DFT results

Crystal, Symmetry, Functional, Result
Hf3B2N, P-3m1, optPBE-vdW, conventional cell volume 79.90 Å³; number of formula units Z 1; volume per atom 13.32 Å³
RbPtH2, Cmcm, r2SCAN+D3(BJ), conventional cell volume (16 atoms) 311.4 Å³
Mg4Zn2Te3S3, P1, PBEsol, conventional cell volume 310.5 Å³; number of formula units Z 1
alpha-SnO, P4/nmm, r2SCAN+rVV10, conventional cell volume (4 atoms) 68.61 Å³
LaNi2In5, Immm, r2SCAN, conventional cell volume 343.7 Å³; number of formula units Z 2
Cr3CuZn4, Im-3m, PBE, conventional cell volume 226.1 Å³; number of formula units Z 2
ordered Cd0.375Mg0.625, Pmm2, PBEsol, conventional cell volume 170.3 Å³; number of atoms in the cell 8
Rb2TeBr3Cl3, Fmm2, r2SCAN, conventional cell volume 1195 Å³; number of atoms in the cell 36; volume per atom 33.19 Å³
TaMo3Se7Te, P3m1, rev-vdW-DF2, conventional cell volume (Z = 1) 257.2 Å³; volume per atom 21.43 Å³
Ca2Ni2Zn3, C2/m, r2SCAN, conventional cell volume (Z = 2) 251.7 Å³; volume per atom 17.98 Å³
FeB-type TiSi, Pnma, BLYP, conventional cell volume 125.4 Å³; number of formula units Z 4; volume per atom 15.68 Å³
Co2H3, C2/m, r2SCAN, conventional cell volume 60.70 Å³; number of atoms in the cell 10